Simulation summary

Gd2Cu7 (space group Cmcm)
functional: DFT-PBE
unit cell volume (36 atoms): 566.6 Å³

Ag2CuSi (space group P4/mmm)
functional: DFT-PBEsol
unit cell volume: 59.64 Å³
number of formula units Z: 1

Cr7C3 (space group Pnma)
functional: OFR2
unit cell volume (40 atoms): 368.0 Å³

LiNbN2 (space group Cm)
functional: r2SCAN+rVV10
unit cell volume (Z = 2): 82.80 Å³

Al2SeS (space group P-6m2)
functional: PET-OMAD-S+D3(BJ) (machine-learned potential)
unit cell volume: 175.4 Å³
number of formula units Z: 2

Sr₂SbAs₃O₁₂ (space group C2/m, monoclinic)
functional: hybrid DFT (HSE06)
unit cell volume: 930.2 Å³
number of formula units Z: 4

In4AlP3Sb2 (space group I-4m2)
functional: DFT-PBEsol
unit cell volume: 557.0 Å³
number of atoms in the cell: 20

TiNb (space group Pmm2, orthorhombic)
functional: PET-MAD-S 1.6 (machine-learned potential)
unit cell volume (6 atoms): 106.1 Å³

rock-salt zirconium mononitride (space group Fm3̄m, cubic)
functional: DFT (LDA)
unit cell volume (Z = 4): 92.67 Å³

B1 calcium monotelluride
functional: DFT (LDA)
unit cell volume (8 atoms): 240.1 Å³
volume per atom: 30.01 Å³

PbCdSSe (space group P4/mmm)
functional: DFT (r2SCAN)
unit cell volume (4 atoms): 99.45 Å³

Sr₂AuP (space group R3̄m, rhombohedral)
functional: DFT (r2SCAN)
unit cell volume (hexagonal axes, 12 atoms): 377.6 Å³

LaLu2AlO6 (space group Pmn21)
functional: DFT (r2SCAN)
unit cell volume: 264.5 Å³
number of formula units Z: 2
volume per atom: 13.22 Å³

foordite Nb₂SnO₆
functional: MACE-MPA-0 (machine-learned potential)
unit cell volume: 493.4 Å³
number of formula units Z: 4
volume per atom: 13.71 Å³

InB₂N₃ (space group Cm, monoclinic)
functional: DFT-PBE
unit cell volume: 132.6 Å³
number of formula units Z: 2
volume per atom: 11.05 Å³

BaCa₃Si₈ (space group R32, rhombohedral)
functional: MACE-MPA-0 (machine-learned potential)
unit cell volume (hexagonal axes): 810.2 Å³
number of formula units Z: 3

CoIr (space group Cm, monoclinic)
functional: DFT (r2SCAN)
unit cell volume: 153.0 Å³
number of atoms in the cell: 12

Nb₃ICl₆ (space group I4/mmm, tetragonal)
functional: r2SCAN+rVV10
unit cell volume: 1059 Å³
number of formula units Z: 4
volume per atom: 26.48 Å³

Al₄Se₃S₃ (space group Cm, monoclinic)
functional: PET-OMAD-S+D3(BJ) (machine-learned potential)
unit cell volume: 398.3 Å³
number of formula units Z: 2
volume per atom: 19.92 Å³

hcp palladium (space group P6₃/mmc, hexagonal)
functional: PW91
unit cell volume (2 atoms): 30.70 Å³

GaIn₃N₄ (space group Pmn2₁, orthorhombic)
functional: hybrid DFT (HSE06)
unit cell volume: 229.1 Å³
number of formula units Z: 2

Sr₂AgTl (space group P2₁/m, monoclinic)
functional: PET-OMat-S (machine-learned potential)
remark: doubtful: it relaxed to a cell whose proportions differ from the given one's by over 8%
unit cell volume: 278.9 Å³
number of atoms in the cell: 8

MgZnSSe (space group R3m, rhombohedral)
functional: r2SCAN+SOC
unit cell volume (hexagonal axes): 546.1 Å³
number of formula units Z: 6

Ca₃Al₂Se₆ (space group R3, rhombohedral)
functional: DFT (r2SCAN)
unit cell volume (hexagonal axes): 940.0 Å³
number of atoms in the cell: 33